Calculated properties

Co2PdPt5 in I4/mmm by PBEsol+SOC -> near-Fermi-level density of states (DOS, window half-width ≈ 0.2 eV) 1.438 states/eV per atom, highest spin magnetic moment among all atomic sites 1.923 Bohr magnetons, maximum on-site orbital magnetic moment (absolute value) 0.094 Bohr magnetons
beta″-MgAl3 by DFT-r2SCAN -> average QTAIM atomic volume of Mg 5.9 Å^3, average QTAIM atomic volume of Al 21.1 Å^3
PtIn6Ga2O8 (331) in Fm-3m, cubic, In2O (out of In3GaO) termination above half a plane of O, 2 O, InGa (out of In3GaO) and Pt by DFT-r2SCAN -> occupied surface-state energy referenced to the valence band top 0.41 eV, average surface stress (fxx + fyy)/2 (positive in tension) 0.5 N/m
berlinite (AlPO4) in P3_121, trigonal, H interstitial defect by r2SCAN with HSE06 band edges -> E_ZPL (hole capture, initial charge -1) 4.51 eV, Franck–Condon relaxation energy on hole trapping by the -1 charge state 2.29 eV, mean energy of the phonons coupled to hole capture by a centre of charge -1 75 meV, S (Huang–Rhys, lower bound) for h⁺ capture at q = -1 30.7, crossing-point barrier for nonradiative multiphonon hole capture by the center in charge state -1 0.54 eV, free-to-bound emission peak (radiative hole capture, initial q = -1) 2.23 eV